* Li2SrSiO4 (space group I-42m): GW (G₀W₀@r2SCAN) calculated energy band gap 7.79 eV
* InCrF3 (space group P-1): r2SCAN+U+rVV10 elastic constant C11 32.5 GPa, elastic constant C12 12.2 GPa, elastic constant C13 16.2 GPa, elastic constant C22 77.9 GPa, elastic constant C23 21.7 GPa, elastic constant C33 44.7 GPa
* SrPdCu (space group Imma): r²SCAN Sr 4d PDOS at E_F (states/eV/Sr atom) 0.28, Pd 4d PDOS at E_F (states/eV/Pd atom) 0.082, Cu 3d PDOS at E_F (states/eV/Cu atom) 0.047
* V8Cr (space group I4/mmm): r²SCAN Cr-site V_zz 0.39 ×10²¹ V/m², Cr-site field-gradient asymmetry parameter 0.69, Cr quadrupolar coupling constant C_Q (absolute value) 1.43 MHz, highest nuclear quadrupole resonance frequency of chromium 0.770 MHz
* a-Hf0.54Si0.24Al0.11Ti0.11O1.945: r2SCAN+rVV10 (remark: a learned potential made the glass) Cahill-Pohl lower limit to the thermal conductivity at room temperature 0.94 W m⁻¹ K⁻¹, Cahill-Pohl minimum thermal conductivity at high temperature 1.1 W m⁻¹ K⁻¹, longitudinal acoustic velocity 4.87 km s⁻¹, S-wave velocity 2.67 km s⁻¹
* TaSi2/Si (110) interface, with H segregation: r2SCAN with HSE06 band edges (remark: this method failed its lab check) electron Schottky barrier 0.48 eV, hole Schottky barrier 0.64 eV
* K3La2AcSe6 (space group C2/m): r2SCAN+rVV10 electron effective mass m* 0.63 m_0
* SrPtZn (space group P4/nmm): r²SCAN wavelength of the reflectance dip 480 nm, reflectivity at the dip 41 %
* SrCa7Mn7TiO24 (space group R3m): r2SCAN+U E_hull 59 meV/atom, ρ_calc 4.65 g cm⁻³
* Cu6CrO8 (space group C2/m): r2SCAN+U (remark: not an altermagnet) current spin polarization along the optimal direction 0.00 %, maximum altermagnetic splitting ΔE_max 0.00 eV, average altermagnetic (AM) splitting of opposite-spin bands 0.000 eV
* MgAlSiN3 (space group P2_1): GGA-PBEsol electron effective mass m* 0.34 m_0
* Ca3Pd7Bi4 (space group C2/m): r²SCAN Ca 3d PDOS at E_F (states/eV/Ca atom) 0.20, Pd 4d PDOS at E_F (states/eV/Pd atom) 0.27, Bi 6s PDOS at E_F (states/eV/Bi atom) 0.048, Bi 6p PDOS at E_F (states/eV/Bi atom) 0.56
* TiWO4 (010) surface (space group Cmcm): r2SCAN+rVV10 surface energy per unit area 1.41 J/m^2
* ThOs2SiC (space group Cmcm): r²SCAN bulk elastic modulus 228 GPa
* MgAg6Sn (space group Pmm2), spin-orbit: if heavy: the Boltzmann equation for a metal (r2SCAN, scaled by Ziman's formula, with PBEsol's spin-orbit correction) phonon-limited resistivity at 77 K from the Ziman formula (r2SCAN, including any spin-orbit correction) 1.79 μΩ·cm
* Pu2P3N7 (space group P2_12_12): r²SCAN m_h* along a 13 m_0, c-axis hole effective mass 16 m_0, hole effective mass along [010] 23 m_0
* HfPd2Zn (space group Fm-3m): r²SCAN ε_2^inter(0.5 eV) 67, ε_2^inter(0.75 eV) 62, ε_2^inter(1 eV) 37, ε_2^inter(1.25 eV) 12, ε_2^inter(1.5 eV) 6.3, ε_2^inter(2 eV) 4.3
* HfZr3O8 (space group Pm): HSE06 calculated energy band gap 4.55 eV
* Mg6RhAg3 (space group P21/m): r²SCAN occupation n_4d per Rh atom 9.0, Rh 4d-band center vs. E_F (occupied states) -2.01 eV, occupation n_4d per Ag atom 9.9, Ag 4d-band center vs. E_F (occupied states) -5.38 eV
* Sr2SiSe4 (space group Ama2): r2SCAN+rVV10 electron effective mass m* 0.54 m_0
* a-SiMgOxNy (Si:Mg = 80:20, O:N = 61:39): a learned potential volumetric mass density 2.692 g cm⁻³, total atom concentration 80.843 atoms/nm³, cation coordination number (average) 4.143
* Cu2CrO5 (space group I4_1/a): HSE06 magnetic moment 0.00 Bohr magnetons per atom
* Y2Ag5Al5 (space group Pmmm): r²SCAN (remark: metallic, and in good metals electrons carry most of the heat) ratio of bulk modulus to shear modulus 1.71, longitudinal elastic wave velocity (v_l) 5.31 km s⁻¹, shear-wave speed c_s 3.05 km s⁻¹, average speed of sound 3.39 km s⁻¹, Debye temperature 379 K, amorphous limit of the lattice thermal conductivity 0.90 W m⁻¹ K⁻¹
* amorphous Nd0.7Dy0.3O1.5 on top of InAs: r2SCAN with hybrid band edges (remark: a learned potential made the glass; this method failed its lab check; 4f levels left out) CBO (insulator relative to the semiconductor) 3.007 eV, VBO (barrier for holes) 1.781 eV
* YMoN3 (space group Ama2): GGA-PBEsol calculated energy band gap 0.96 eV
* PtScF7 (space group P2_1/c): r²SCAN occupation n_5d per Pt atom 7.3, occupied Pt 5d band center relative to the valence band maximum -3.29 eV, occupation n_3d per Sc atom 0.9, occupied Sc 3d band center relative to the valence band maximum -4.31 eV, occupation n_2p per F atom 5.5, occupied F 2p band center relative to the valence band maximum -3.55 eV
* Rb2ThF6 (space group P-62m), F vacancy, site 3g at 0.67 0 0.5: r2SCAN with HSE06 band edges (remark: further charges may be stable) E_ZPL (hole capture, initial charge 0) 7.14 eV, d_FC (hole capture, initial charge state 0) 1.35 eV, ⟨ħω⟩ (h⁺ capture, initial q = 0) 35 meV, HR factor S, lower limit (h⁺ capture, charge state 0) 38.1, classical barrier ΔE_b for non-radiative hole capture in the 0 charge state 6.17 eV, vertical emission energy for radiative hole capture by the 0 state 5.78 eV
* Ba3Mo2O7 (space group I4/mmm): r2SCANh calculated lowest direct bandgap 1.19 eV, calculated SOC-corrected band gap 1.12 eV, ρ_calc 6.70 g cm⁻³, decomposition energy ΔE_d (compound minus competing phases) -11 meV/atom
* C14H12CuN4O4 (space group C2/c): r2SCAN+rVV10 electron DOS mass m_de 13 m_0, N_c at room temperature 1.2e+21 cm⁻³, separation between the lowest conduction band and the next one of the same spin 0.00 eV, energy of the opposite-spin conduction band minimum above the CBM 0.71 eV, hole mass 27 m_0, hole DOS mass m_dh 12 m_0
* Sn(SO4)2 (space group C2/m): r2SCAN + SOC SOC-induced valence-band spin splitting 0.00 meV, spin-splitting coefficient α_VB 0.00 eV Å, SOC-induced conduction-band spin splitting 0.00 meV, linear spin-splitting coefficient of the conduction band 0.00 eV Å
* HoCu4Cd (space group F-43m): r²SCAN density of states at the Fermi level 0.43 per eV per atom
* Co0.84Ta0.04Zr0.04B0.08 metallic glass: r²SCAN (remark: a learned potential made the glass) isochoric specific heat capacity from harmonic phonons at 500 K 0.391 J g⁻¹ K⁻¹, isochoric specific heat capacity from harmonic phonons at 600 K 0.396 J g⁻¹ K⁻¹